Calculated properties

Fe incorporated on the Ge sublattice (Fe_Ge) in C38-type AlGeMn (1 in every 8 substituted) was studied in PET-OMat-S (machine-learned potential), where its substitution energy E_sub equals 0.81 eV.
O incorporated on the N sublattice (O_N) in N₂NaTa [I4̄2d, tetragonal] (1 in every 16 substituted) was studied in MACE-MPA-0 (machine-learned potential), where its substitution energy E_sub equals -2.81 eV.
Al incorporated on the In sublattice (Al_In) in chalcopyrite CuInTe₂ (1 in every 8 substituted) was studied in PET-OMAD-S (machine-learned potential), where its substitution energy E_sub equals -0.21 eV.
Within HSE06 hybrid DFT, S incorporated on the Te sublattice (S_Te) in SbSc₅Te₄ [I4/m, tetragonal] (1 in every 12 substituted) is found to have a substitution energy E_sub of -1.82 eV.